First-principles data

CaIrO3-type Ga₂O₃ (Cmcm) | MACE-MPA-0 (machine-learned potential) | unit-cell volume 191.9 Å³ | number of atoms in the cell 20 | volume per atom 9.595 Å³
LiCaAlF₆ (P6₃22) | DFT-r2SCAN | unit cell volume 208.6 Å³ | number of formula units Z 2 | volume per atom 11.59 Å³
Ni9Bi (I4/mmm) | DFT-r2SCAN | cell volume V (Z = 4) 513.6 Å³
BaIn2Sn2Sb2 (R-3m) | DFT-r2SCAN | cell volume (hexagonal axes) 752.0 Å³ | number of formula units Z 3
TlGe₂VBr₈ (P3̄) | r2SCAN+U+rVV10 | unit cell volume 352.6 Å³ | number of formula units Z 1
β-cristobalite SiO₂ (I4̄2d) | rSCAN | cell volume V (Z = 4) 178.5 Å³ | volume per atom 14.87 Å³
Ti₂Au₂NiCuZn₂ (P4̄m2) | HSEsol+SOC | cell volume 113.3 Å³ | number of formula units Z 1
LiPbNdIrO₆ (P2₁) | r2SCANh | volume of the unit cell 245.4 Å³ | number of formula units Z 2
SnGe₂ (P3m1) | DFT-PBE | conventional cell volume 167.6 Å³ | number of atoms in the cell 6
CdAlBiSe (R3m) | DFT-r2SCAN | unit-cell volume (hexagonal axes) 364.8 Å³ | number of formula units Z 3
AuAlS2 (R-3m) | SG4 | unit cell volume (hexagonal axes, Z = 3) 226.5 Å³
Al₂Ga₂N₂PAs (Fmm2) | DFT-PBEsol | unit cell volume (Z = 4) 496.7 Å³
Al2WO6 (P-31m) | r2SCAN+D3(BJ)-ATM | volume of the unit cell 83.30 Å³ | number of atoms in the cell 9
GeSc2Te4 (I-4m2) | MACE-MPA-0 (machine-learned potential) | cell volume V (14 atoms) 414.7 Å³
Nb₅InC₂ (Immm) | DFT-r2SCAN | unit cell volume (16 atoms) 242.7 Å³ | volume per atom 15.17 Å³
CaFeGe (P4/nmm) | DFT-r2SCAN | unit-cell volume (Z = 2) 120.4 Å³